First-principles data

| Compound | Space group | Method | Remark | Result |
|---|---|---|---|---|
| Cs<sub>4</sub>Bi<sub>3</sub>Cl<sub>3</sub> | Cm | GGA-PBEsol | - | unit-cell volume (20 atoms) 928.4 Å³ |
| Y<sub>2</sub>Ni<sub>3</sub> | Cmce | r²SCAN | - | unit cell volume (20 atoms) 346.0 Å³ |
| CeNiV<sub>2</sub>O<sub>8</sub> | P-3m1 | r2SCAN+U | - | unit cell volume 166.7 Å³; number of atoms in the cell 12 |
| ordered Al<sub>2</sub>Te<sub>2.5</sub>S<sub>0.5</sub> | Cm | PET-OMat-S (machine-learned potential) | - | cell volume 676.3 Å³; number of atoms in the cell 20; volume per atom 33.82 Å³ |
| TiNbSi<sub>4</sub> | F222 | PET-OMAD-S (machine-learned potential) | - | unit cell volume 339.0 Å³; number of atoms in the cell 24; volume per atom 14.13 Å³ |
| Mn2VO5 | C2/c | PBE+U | - | volume of the conventional unit cell 412.8 Å³; number of formula units Z 4; volume per atom 12.90 Å³ |
| ZrPtSi | Pnma | GGA-PBEsol | - | volume of the conventional unit cell 192.8 Å³; number of atoms in the cell 12 |
| ZnBe<sub>3</sub>Mo<sub>4</sub>N<sub>8</sub> | R3m | GGA-PBEsol | - | unit cell volume (hexagonal axes, 48 atoms) 437.8 Å³; volume per atom 9.120 Å³ |
| sphalerite-type cadmium selenide | - | PET-MAD-S 1.6 (machine-learned potential) | - | conventional cell volume 230.8 Å³; number of atoms in the cell 8 |
| CoPdCu<sub>2</sub>In | P3m1 | PET-OMat-S (machine-learned potential) | not the ground state | conventional cell volume (Z = 1) 77.30 Å³ |
| Mn2Co4SiB | P4/mmm | r²SCAN | - | cell volume V (Z = 1) 81.12 Å³ |
| Pb<sub>2</sub>AsTe<sub>4</sub> | C2/m | r2SCAN+rVV10 | - | unit cell volume 455.1 Å³; number of formula units Z 2 |
| Zr<sub>5</sub>SiBi<sub>3</sub> | P6<sub>3</sub>/mcm | r2SCAN+rVV10 | - | volume of the unit cell (18 atoms) 393.8 Å³ |
| 1T-tin disulfide | - | PBE+D3(BJ) | - | unit cell volume 67.54 Å³; number of atoms in the cell 3 |
| Sc<sub>2</sub>TaNbSe<sub>8</sub> | C2 | HSE06 | - | conventional cell volume (24 atoms) 551.2 Å³ |
| Mn<sub>3</sub>Au<sub>5</sub> | P4/mmm | PET-OMat-S (machine-learned potential) | - | unit cell volume (8 atoms) 134.5 Å³; volume per atom 16.81 Å³ |
| Zr<sub>4</sub>C<sub>2</sub>O | C2/m | r²SCAN | - | volume of the conventional unit cell 203.6 Å³; number of formula units Z 2 |
| BaCoAl<sub>8</sub> | Fm-3m | GGA-PBE | - | unit cell volume 815.6 Å³; number of atoms in the cell 40 |
| delafossite AgScO<sub>2</sub> | - | SevenNet-0 (machine-learned potential) | - | conventional cell volume (hexagonal axes, Z = 3) 170.7 Å³; volume per atom 14.23 Å³ |
| VRuCaO6 | P-31c, No. 163 | r²SCAN | - | cell volume V (Z = 2) 220.0 Å³ |
| Nb<sub>5</sub>CN<sub>4</sub> | R-3m | MACE-MPA-0 (machine-learned potential) | - | conventional cell volume (hexagonal axes) 334.1 Å³; number of formula units Z 3 |
| Co<sub>3</sub>GaSn<sub>2</sub> | P6/mmm | r²SCAN | - | cell volume 97.74 Å³; number of formula units Z 1 |
| Mg<sub>2</sub>MnVO<sub>6</sub> | P4/mmm | GGA-PBE | - | unit cell volume (Z = 1) 104.3 Å³ |
| LiBiPoI2 | R3m | optB86b-vdW | - | conventional cell volume (hexagonal axes) 548.4 Å³; number of atoms in the cell 15; volume per atom 36.56 Å³ |